clinopyroxene CaMnGe₂O₆; r2SCAN+U; energy of a vacancy of O in a face 3.13 eV
Ba10CoMo9O40 in I-4, element: O, face: (0 0 1); r2SCAN+U; energy of a vacancy of O in a face -0.56 eV
Ba₃VO₅ in I4/mcm; r2SCAN+U; energy of a vacancy of O in a face 4.88 eV